DFT results

Cu4CoSi2S7 [C2] by DFT-PBEsol (remark: not the ground state) -> cell volume V 474.7 Å³, number of formula units Z 2
Ba4Bi2Te (barium bismuth telluride) [No. 122] by r2SCAN+rVV10 -> cell volume V 1173 Å³, number of atoms in the cell 28
WO3 (tungsten oxide) [No. 227] by DFT-r2SCAN -> cell volume V (64 atoms) 1076 Å³, volume per atom 16.81 Å³
Ta3B4 [Immm] by PET-OMat-S (machine-learned potential) -> cell volume V (Z = 2) 145.9 Å³
Mg2BeSe3 (magnesium beryllium selenide) [No. 9] by DFT-r2SCAN -> cell volume V 549.8 Å³, number of formula units Z 4
Ag2Zr2Zn [I4/mmm] by DFT-r2SCAN -> cell volume V (10 atoms) 186.9 Å³, volume per atom 18.69 Å³
Ag2ReF7 (silver rhenium fluoride) [No. 15] by DFT-r2SCAN -> cell volume V 559.2 Å³, number of atoms in the cell 40, volume per atom 13.98 Å³
AlInAsBi [No. 25] by DFT-PBEsol -> cell volume V 119.1 Å³, number of atoms in the cell 4, volume per atom 29.77 Å³
Mg2CdHg3S6 (magnesium cadmium mercury sulfide) [No. 8] by PET-OMAD-S (machine-learned potential) -> cell volume V (24 atoms) 581.4 Å³
MgZn2S3 [P3m1] by PET-OMAD-S+D3(BJ) (machine-learned potential) -> cell volume V 118.2 Å³, number of atoms in the cell 6
Ta2Nb3MoC6 (tantalum niobium molybdenum carbide) [No. 156] by PET-OMAD-S (machine-learned potential) -> cell volume V (Z = 1) 130.3 Å³
CdAl3Sb5 (cadmium aluminum antimonide) [No. 4] by r2SCAN+rVV10 -> cell volume V 1122 Å³, number of formula units Z 4
GaNpO (gallium neptunium oxide) [No. 59] by DFT-r2SCAN -> cell volume V 106.1 Å³, number of atoms in the cell 6, volume per atom 17.69 Å³
Cs2NaCoH6 (cesium sodium cobalt hydride) [No. 164] by DFT-r2SCAN -> cell volume V (10 atoms) 179.8 Å³, volume per atom 17.98 Å³
Y4TeSe3 [No. 139] by r2SCAN+rVV10 -> cell volume V (16 atoms) 401.4 Å³
ZnMoN2 (zinc molybdenum nitride) [No. 187] by DFT-r2SCAN -> cell volume V 84.56 Å³, number of formula units Z 2, volume per atom 10.57 Å³
Cs3YNb2O8 (cesium yttrium niobium oxide) [No. 164] by DFT-PBEsol -> cell volume V (14 atoms) 280.4 Å³
NaCo8S8 (sodium cobalt sulfide) [No. 225] by DFT-r2SCAN -> cell volume V (Z = 4) 1230 Å³, volume per atom 18.09 Å³
Sr2ZnPAs [Cmc21] by DFT-HSE06 -> cell volume V (Z = 4) 527.1 Å³, volume per atom 26.35 Å³
YOsH6 (yttrium osmium hydride) [No. 166] by DFT-PBEsol -> cell volume V (hexagonal axes, 24 atoms) 192.8 Å³
hexagonal La2O3 [P-3m1] by LAK -> cell volume V 84.90 Å³, number of formula units Z 1, volume per atom 16.98 Å³
Ti-Al compound TiAl [No. 129] by DFT-PBEsol -> cell volume V (Z = 2) 64.56 Å³
WPtS4 (tungsten platinum sulfide) [No. 10] by DFT (LDA) -> cell volume V (Z = 1) 104.6 Å³, volume per atom 17.44 Å³
Nb-Re compound Nb2Re3 [No. 12] by PET-OMat-S (machine-learned potential) -> cell volume V (Z = 2) 162.1 Å³